When monoclinic ZrO2(110) covered by LiNbO3(11-20) is calculated with r²SCAN+rVV10, the W_sep is 2.06 J/m^2, the minimum interfacial distance is 2.00 angstrom and the interface dipole potential step ΔV is 1.29 eV.

When R3m GeTe(11-20) on Ia-3 Lu2O3(110) is calculated with r²SCAN+rVV10, the W_sep is 0.79 J/m^2, the minimum interfacial distance is 1.87 angstrom and the interface dipole potential step ΔV is 1.72 eV.

We ran r²SCAN+rVV10 on Pm-3m LaAlO3(110) on F-43m GaN(110) and found that its W_sep is 2.32 J/m^2, its minimum interfacial distance is 1.86 angstrom and its interface dipole potential step ΔV is -0.94 eV.

We ran r²SCAN+rVV10 on Bi2O2Te(103) covered by BaAgP(0001) and found that its W_sep is 0.728 J/m^2 and its minimum interfacial distance is 2.53 angstrom.

We ran r²SCAN+rVV10 on P63/mcm Hf5Si3(10-10) on Fm-3m TaN(100) and found that its W_sep is 3.54 J/m^2, its minimum interfacial distance is 2.10 angstrom and its junction contact potential is 0.635 eV.

When OsAl2(001) covered by GaSb(110), lattice match 3 is calculated with r²SCAN+rVV10, the W_sep is 1.53 J/m^2, the minimum interfacial distance is 2.49 angstrom and the interface dipole potential step ΔV is 1.32 eV.

We ran r²SCAN+rVV10 on a film of W(110) on V-terminated V2AlC(0001) and found that its W_sep is 5.87 J/m^2, its adhesion work (no more than twice the surface energy of the metal) is 5.87 J/m^2, its wetting angle θ is 59.9 degrees and its equilibrium interface separation deq is 2.26 angstrom.

We ran r²SCAN+rVV10 on InGaO3(11-20) covered by NaBr(100) and found that its W_sep is 0.959 J/m^2, its minimum interfacial distance is 2.34 angstrom and its interface dipole potential step ΔV is -0.468 eV.

When AlGaN2(010) [wurtzite (10-10)] covered by Hf(10-10) is calculated with r²SCAN+rVV10 (remark: this method failed a lab check: work of separation), the W_sep is 4.30 J/m^2.

When a film of Mo(110) on Mo-terminated Mo3Si(001) is calculated with r²SCAN+rVV10, the W_sep is 4.40 J/m^2, the adhesion work (no more than twice the surface energy of the metal) is 4.40 J/m^2, the wetting angle θ is 72 degrees and the equilibrium interface separation deq is 1.81 angstrom.

When B(01-12) covered by TaC(100) is calculated with r²SCAN+rVV10 (remark: this method failed a lab check: work of separation), the W_sep is 1.99 J/m^2.

When Fm-3m NdS(100) on P63/mmc Ru(0001) is calculated with r²SCAN+rVV10, the W_sep is 2.21 J/m^2, the minimum interfacial distance is 2.79 angstrom and the junction contact potential is -2.70 eV.

We ran r²SCAN+rVV10 on Ni3Ge(110) covered by Sn(110) and found that its W_sep is 3.27 J/m^2, its minimum interfacial distance is 2.50 angstrom and its junction contact potential is 0.122 eV.

We ran r²SCAN+rVV10 on Ca2Si(011) covered by MnBi(10-10) (remark: this method failed a lab check: work of separation) and found that its W_sep is 1.19 J/m^2.

We ran r²SCAN+rVV10 on tetragonal GeO2(101) covered by Bi2Te3(0001) and found that its W_sep is 0.252 J/m^2, its minimum interfacial distance is 3.19 angstrom and its interface dipole potential step ΔV is -0.189 eV.

We ran r²SCAN+rVV10 on Bi2O2Se(101) covered by Bi2Te3(0001) and found that its W_sep is 0.315 J/m^2, its minimum interfacial distance is 3.31 angstrom and its interface dipole potential step ΔV is 0.174 eV.